Computed values

- tetragonal BeTaB in I-4m2, tetragonal: r2SCAN root-mean-square Fermi velocity 6.49 10⁵ m/s, plasma frequency along a 2.88 eV, plasma frequency along b 2.88 eV, plasma frequency along c 2.58 eV
- rhombohedral CaGe3Se4 in R3m, rhombohedral: B3LYP net magnetic moment 0.00 μB/atom
- galaxite (manganese aluminate): r²SCAN+U largest atomic moment 4.01 μB, magnetisation 0.00 T, lead of parallel spins over the best other order -28 meV per magnetic atom; vs experimental value: ordered moment = 3.91 μB (cubic, for Mn, 4.2 K)
- monoclinic Ta2Hf3N5 in C2/m, monoclinic: PET-OMAD-S (machine-learned potential) shear modulus (Hill average) 127.1 GPa, Young's modulus (Hill average) 328.1 GPa, Poisson's ratio (Hill average) 0.290, longitudinal speed of sound in a polycrystal 5.422 km/s, transverse speed of sound in a polycrystal 2.947 km/s, elastic Debye temperature 440.5 K
- trigonal CdPb5SeTe5 in P3m1, trigonal: HSE06 lattice constant a 4.517 Å, lattice constant c 22.11 Å, density 7.930 g/cm³, mean distance to the nearest neighbour 3.136 Å, shortest distance from Pb to its first shell of neighbours 3.066 Å, longest distance from Pb to its first shell of neighbours 3.310 Å
- Sr2NF in R-3m: r2SCAN energy above hull 0.0 meV/atom, cohesive energy 4.39 eV/atom, density 4.59 g/cm³
- monoclinic Ta2N3F in C2/m, monoclinic, partner: Cu(001): r²SCAN+rVV10 work of adhesion to Cu(001) by r2SCAN+rVV10 0.39 J/m²
- rhombohedral HfAm6O12 in R-3, rhombohedral: r2SCAN field gradient Vzz (Hf) 28.2 ×10²¹ V/m², field gradient's asymmetry (Hf) 0.00, quadrupole coupling size (Hf) 2296 MHz, highest NQR line (Hf) 492 MHz
- trigonal LaCa2S3 in P-3m1, trigonal: PBEsol density 3.791 g/cm³, mean distance to the nearest neighbour 2.830 Å, lattice constant a 4.004 Å, lattice constant c 9.944 Å, mean distance from the La site to its 6 nearest neighbours 2.904 Å
- tetragonal NiCoSrAs2 in I-4m2, tetragonal: r2SCAN nearest neighbours (Co–As) 2.34 Å, nearest neighbours (Ni–As) 2.34 Å, nearest neighbours (Sr–As) 3.26 Å
- orthorhombic IrWTa14 in Cmmm, orthorhombic: r2SCAN permittivity at 633 nm (ε1) -2.9, permittivity at 633 nm (ε2) 18
- monoclinic Pt4BaAs6 in C2/c, monoclinic: HSE06 calculated least direct gap 0.65 eV, calculated band gap with spin-orbit coupling 0.64 eV, calculated least direct gap with spin-orbit coupling 0.71 eV
- orthorhombic IrAgF7 in Pnma, orthorhombic: r²SCAN shifted to the HSE06 gap calculated onset above band gap 0.01 eV, onset of direct absorption at 10 per μm 1.62 eV, efficiency of an ideal solar cell 0.5 μm thick by direct absorption 30.7 %
- monoclinic Ru2Ta2CN in Pm, monoclinic: r2SCAN density of states within about 0.2 eV of the Fermi level 0.493 states/eV per atom, Drude plasma energy (mean over directions) 3.130 eV, resistivity times mean free path, ρλ (mean over directions) 16.35 10⁻¹⁶ Ω m²
- La3Ag2Zn2 in Immm: r2SCAN states at the Fermi level 0.75 per eV per atom
- trigonal Ga2Mg2Te5 in P-3m1, trigonal, at 300 kelvin: r²SCAN+rVV10 cubic forces at classical thermal displacements percent of harmonic 22, four phonon percent of heat carrying phonons scattering 14, tunnelling percent of conductivity 3